DFT results

When Sr4Ca4Mn7TiO24 (Cm) is calculated with HSE06, the calculated bandgap energy is 2.1 eV.

We ran HSE06 on Cu2CdGeSe2S2 (C2) and found that its calculated bandgap energy is 1.2 eV.